[r2SCAN + SOC] Ca2GaGeN (space group P2_1/m) (remark: The undoped crystal's own electrons and holes change the coefficient by 10 μV/K or more up to 10¹⁹ per cm³ at 300 K, up to 10¹⁹ at 600 K and up to 10²⁰ at 900 K, and the second set's often at heavier doping and lower temperature too. Those values hang on the gap, and on giving electrons and holes the same relaxation time. r2SCAN usually makes a gap too narrow. HSE06 gives these bands a gap of 0.42 eV): undoped conductivity over relaxation time (third, 300 K) = 0.095 ×10¹⁸ per Ω m s, undoped conductivity over relaxation time (third, 600 K) = 0.64 ×10¹⁸ per Ω m s, undoped conductivity over relaxation time (third, 900 K) = 1.4 ×10¹⁸ per Ω m s
[HSE06 hybrid DFT] AuAgIn2 (space group Pm): density of states within about 0.2 eV of the Fermi level = 0.280 states/eV per atom, mean Fermi velocity = 11.11 10⁵ m/s